DFT results

With a calculation of effective masses (r2SCAN on HSE06's structure, without spin-orbit coupling), we obtain for xenotime YPO4 [I41/amd] an electron density-of-states effective mass of 4.50 m0, a m*_DOS,h of 4.39 m0, a mean hole effective mass mh* of 3.10 m0, a closest approach in energy of the next band to the lowest conduction band in the vicinity of the CBM of 0.02 eV, an effective electron mass mn* in the direction of lowest mass of 1.72 m0 and an effective electron mass mn* in the direction of largest mass of 2.28 m0.